Q: What does r2SCAN give for PbAlRuO6 (P-31c)?
A: The hole eff. mass (ab plane) is 6.7 m0 and the hole eff. mass (c direction) is 2.9 m0.

Q: What does r2SCAN+rVV10 give for GaIF (P1̄, No. 2)?
A: The effective mass of holes at 5° to the b-axis is 0.65 m0, the hole effective mass mh* at 19° from the (100) normal is 4.6 m0 and the valence-band hole effective mass at an angle of 16° to the reciprocal axis c* is 9.7 m0.

Q: What does r2SCAN+rVV10 give for KPaSe2S (P4/mmm)?
A: The hole eff. mass (ab plane) is 0.32 m0 and the hole eff. mass (c direction) is 27 m0.

Task: estimate the r2SCAN result for beta-quartz GeO2 (P6222).
Answer: hole eff. mass (ab plane) 10 m0 and hole eff. mass (c direction) 3.7 m0

Task: estimate the r2SCAN+U result for MnIn2GeO6 (R3).
Answer: hole eff. mass (ab plane) 5.2 m0 and hole eff. mass (c direction) 5.5 m0

Task: estimate the r2SCAN+rVV10 result for RbTlNbBr6 (C2/c).
Answer: hole effective mass along a 2.2 m0, hole effective mass along b 11 m0 and hole eff. mass (c direction) 33 m0

Task: estimate the r2SCAN+rVV10 result for Cs₃Sr₂CaCl₉ (P3̄m1, No. 164).
Answer: hole eff. mass (ab plane) 2.8 m0 and hole eff. mass (c direction) 2.8 m0

Task: estimate the r2SCAN+rVV10 result for Al(OH)2Br·2H2O (C2/c).
Answer: hole effective mass mh* at 6° from the (100) normal 12 m0, hole effective mass along b 14 m0 and mh at 6° to [001] 25 m0

Task: estimate the r2SCAN result for Na5MoO4N (Cmcm).
Answer: hole effective mass along a 10 m0, hole eff. mass (c direction) 11 m0 and hole effective mass along b 37 m0

Task: estimate the r2SCAN+rVV10 result for C4H2N2O2STl2 (P21/c).
Answer: hole effective mass along a 1.8 m0, hole effective mass mh* normal to the (001) plane 7.7 m0 and hole effective mass along b 9.5 m0

Q: What does r2SCAN give for Ta2Rh2GaSb (I-42d)?
A: The hole eff. mass (ab plane) is 0.55 m0 and the hole eff. mass (c direction) is 2.3 m0.

Task: estimate the r2SCAN result for K₃(AsF₆)Cl₂ (C2/m, No. 12).
Answer: hole effective mass along b 2.6 m0 and hole eff. mass (c direction) 6.4 m0

Q: What does r2SCAN+rVV10 give for BaHo₂S₄ (Pnma, No. 62)?
A: The hole effective mass along a is 0.49 m0, the hole eff. mass (c direction) is 1.7 m0 and the hole effective mass along b is 2.4 m0.

Q: What does r2SCAN give for BaHfGeO₅ (C2/c, No. 15)?
A: The hole eff. mass (c direction) is 0.52 m0, the effective hole mass mh along the reciprocal axis a* is 24 m0 and the hole effective mass along b is 32 m0.

Q: What does r2SCAN give for BaCuZn₂F₈ (P1̄, No. 2)?
A: The mh* along [110] is 2.2 m0.

Q: What does r2SCAN give for Al8Ta6O27F (P1)?
A: The mh* along [111] is 3.2 m0, the hole effective mass mh* at 14° from [100] is 19 m0 and the hole effective mass at 14° from [011̄] is 20 m0.

Q: What does r2SCAN+rVV10 give for Tl₃BrCl₂ (Immm, No. 71)?
A: The hole effective mass along b is 0.39 m0, the hole effective mass along a is 0.49 m0 and the hole eff. mass (c direction) is 0.51 m0.

Q: What does r2SCAN give for Bi₄B₆O₁₅ (C2/c, No. 15)?
A: The hole effective mass along b is 5.4 m0, the hole effective mass at 8° from [101̄] is 8.6 m0 and the hole effective mass at 19° from [101] is 15 m0.

Q: What does r2SCAN+rVV10 give for C₃H₅NO₂SZn (P2₁2₁2₁, No. 19)?
A: The hole effective mass along b is 2.0 m0, the hole eff. mass (c direction) is 2.3 m0 and the hole effective mass along a is 3.3 m0.

Q: What does r2SCAN+U+rVV10 give for TlFeI₃ (Pnma, No. 62)?
A: The hole effective mass along b is 0.62 m0, the hole effective mass along a is 0.89 m0 and the hole eff. mass (c direction) is 2.2 m0.

Task: estimate the r2SCAN result for BaLaCuO₄ (I4mm, No. 107).
Answer: hole eff. mass (ab plane) 0.32 m0

Q: What does r2SCAN+rVV10 give for C₂₄H₄₀O₆ (P1̄, No. 2)?
A: The hole effective mass along a is 2.8 m0.

Task: estimate the r2SCAN result for BaSiB₂Se₆ (P1, No. 1).
Answer: hole effective mass at 22° from [111] 0.73 m0, hole effective mass at 16° from [11̄1] 2.9 m0 and hole effective mass at 17° from [101̄] 4.8 m0

Task: estimate the r2SCAN+rVV10 result for K₃FeAs₂ (Ibam, No. 72).
Answer: hole eff. mass (c direction) 0.53 m0, hole effective mass along b 8.5 m0 and hole effective mass along a 8.5 m0

Q: What does r2SCAN+rVV10 give for C9H8ClCoN3O3 (Cc)?
A: The hole effective mass at 6° from [101] is 5.0 m0, the hole effective mass along b is 5.1 m0 and the hole effective mass at 21° from [101̄] is 44 m0.

Task: estimate the r2SCAN result for RbTl2CdF5 (Immm).
Answer: hole eff. mass (c direction) 0.84 m0, hole effective mass along b 1.6 m0 and hole effective mass along a 4.2 m0

Q: What does r2SCAN+U give for Fe₂OCl₂ (Fddd, No. 70)?
A: The hole eff. mass (c direction) is 4.8 m0, the hole effective mass along b is 12 m0 and the hole effective mass along a is 16 m0.

Task: estimate the r2SCAN+rVV10 result for Na₄BaBi₂ (R3̄m, No. 166).
Answer: hole eff. mass (ab plane) 1.2 m0 and hole eff. mass (c direction) 0.33 m0

Q: What does r2SCAN give for CsAmW₂O₈ (C2/c, No. 15)?
A: The hole effective mass along b is 41 m0 and the valence-band hole effective mass at an angle of 15° to the reciprocal axis c* is 49 m0.

Task: estimate the r2SCAN result for MgAl2Si6O16 (P1).
Answer: hole effective mass at 8° from [101̄] 14 m0 and hole effective mass mh* at 28° from the (100) normal 19 m0

Q: What does r2SCAN+U give for BiFe₂ScO₆ (R3, No. 146)?
A: The hole eff. mass (ab plane) is 2.6 m0 and the hole eff. mass (c direction) is 2.2 m0.

Task: estimate the r2SCAN+rVV10 result for C₁₂H₁₂ClFN₂O₃ (P1̄, No. 2).
Answer: hole effective mass mh* at 2° from the (100) normal 1.3 m0 and hole effective mass along b 11 m0